{"formula": "orthorhombic BiSbSe3", "sg": "Pnma", "xc": "HSE06+D3", "unit cell volume [Å³]": 520.4, "number of formula units Z": 4, "volume per atom [Å³]": 26.02}
{"formula": "monoclinic Ba4SnPbBi5", "sg": "Pm", "xc": "HISS", "unit cell volume (Z = 1) [Å³]": 421.7}